Computed values

## zinc-blende mercury selenide in F-43m, cubic, Se diffusion via vacancies, path: the easiest
r2SCAN+rVV10 on a learned potential's paths results
migration barrier: 0.72 eV

## 1T-zirconium disulfide, Nd dopant on a Zr site (Nd(Zr))
r2SCAN+rVV10 with HSE06 band edges results
remark: further charges may be stable; 4f levels left out
transition level below conduction band (+3/-1): 1.22 eV